Calculated properties

At the DFT-PBE level, Ag3PdZn4 intermetallic (R-3m) shows a cell volume V (hexagonal axes, Z = 3) of 380.5 Å³ and a volume per atom of 15.86 Å³. According to SevenNet-0 (machine-learned potential), Mg2FeTaN4 (magnesium iron tantalum nitride) (P2/m) (remark: not the ground state) has a cell volume V of 83.06 Å³ and a number of atoms in the cell of 8. According to MACE-MPA-0 (machine-learned potential), Cu3Au-type Ni3Mn has a cell volume V (Z = 1) of 45.77 Å³. According to DFT-PBEsol, ZrTaNb2N4 (zirconium tantalum niobium nitride) (P3m1) has a cell volume V (Z = 1) of 85.78 Å³. According to CAM-B3LYP, YAsO3 (R3m) has a cell volume V (hexagonal axes) of 263.1 Å³ and a number of formula units Z of 3. According to PET-OMat-S (machine-learned potential), Fe3In intermetallic (Pm-3m) has a cell volume V of 55.40 Å³ and a number of formula units Z of 1. According to r²SCAN+rVV10, lawrencite (FeCl2) (R-3m) has a cell volume V (hexagonal axes) of 190.1 Å³, a number of atoms in the cell of 9 and a volume per atom of 21.12 Å³. According to DFT-PBEsol, Ca2SiTe4 (P2/m) has a cell volume V of 205.7 Å³ and a number of formula units Z of 1. At the DFT (r2SCAN) level, AuIn2 intermetallic (Fm-3m) shows a cell volume V of 284.3 Å³ and a number of formula units Z of 4. According to DFT-PBEsol, Mo3Ru3Co intermetallic (R3m) has a cell volume V (hexagonal axes, Z = 3) of 290.4 Å³ and a volume per atom of 13.83 Å³. At the BEEF-vdW level, B2NP (P-4m2) shows a cell volume V of 69.55 Å³, a number of atoms in the cell of 8 and a volume per atom of 8.694 Å³. At the MACE-MPA-0 (machine-learned potential) level, BaSrHfNbO6 (Pmmm) shows a cell volume V of 142.9 Å³ and a number of formula units Z of 1. At the DFT (r2SCAN) level, BaSr3S4 (barium strontium sulfide) (Cmmm) shows a cell volume V of 463.8 Å³, a number of formula units Z of 2 and a volume per atom of 28.98 Å³. At the HISS level, chalcopyrite CdGeAs2 (I-42d) shows a cell volume V of 397.1 Å³, a number of atoms in the cell of 16 and a volume per atom of 24.82 Å³. According to HISS, In4AlN3Sb2 (Imm2) has a cell volume V of 412.2 Å³ and a number of formula units Z of 2. According to rev-vdW-DF2, 1T-SnSSe has a cell volume V of 75.11 Å³ and a number of formula units Z of 1. According to DFT (r2SCAN), sillenite Bi12O16(PO4) has a cell volume V of 1068 Å³ and a number of formula units Z of 2. At the SG4 level, Mg2ScSn (P4/mmm) shows a cell volume V of 85.15 Å³ and a number of formula units Z of 1. According to DFT-PBEsol, hexagonal close-packed niobium has a cell volume V (2 atoms) of 35.99 Å³. According to DFT (r2SCAN), Lu3Zn11 (Immm) has a cell volume V (28 atoms) of 468.4 Å³. According to MACE-MPA-0 (machine-learned potential), LaEuNi2O6 (P4/mmm) has a cell volume V (Z = 1) of 114.9 Å³ and a volume per atom of 11.49 Å³. According to DFT (LDA), GaIn3PSb2As (Pm) has a cell volume V of 226.5 Å³, a number of formula units Z of 1 and a volume per atom of 28.32 Å³. According to DFT (r2SCAN), Sc3Ru2Au intermetallic (P4/mmm) has a cell volume V of 103.2 Å³ and a number of formula units Z of 1. At the r²SCAN+rVV10 level, NaGeH(OH) (R-3m) shows a cell volume V (hexagonal axes, 30 atoms) of 411.0 Å³. According to r²SCAN+D3(BJ)-ATM, GeSSe (P3m1) has a cell volume V (3 atoms) of 64.52 Å³. At the DFT (r2SCAN) level, HfTi2CN2 (P3m1) shows a cell volume V (6 atoms) of 62.85 Å³. At the DFT (r2SCAN) level, Pd4Au4Sn intermetallic (I4/mmm) shows a cell volume V (18 atoms) of 300.2 Å³. According to Stillinger-Weber (force field), Cd3ZnS2Se2 (Pm) has a cell volume V of 199.7 Å³, a number of formula units Z of 1 and a volume per atom of 24.96 Å³. At the PET-OMat-S (machine-learned potential) level, MgCd2Te3 (magnesium cadmium telluride) (Cmc2_1) shows a cell volume V of 856.9 Å³ and a number of formula units Z of 4. At the DFT (LDA) level, Heusler TiCu2In (Fm-3m) shows a cell volume V of 227.0 Å³, a number of atoms in the cell of 16 and a volume per atom of 14.19 Å³. At the MACE-MPA-0 (machine-learned potential) level, MoInO4 (molybdenum indium oxide) (Cmmm) shows a cell volume V of 151.9 Å³ and a number of atoms in the cell of 12. According to hybrid DFT (HSE06), Be6Hg2MgZn3Te12 (Cm) has a cell volume V (Z = 2) of 1291 Å³.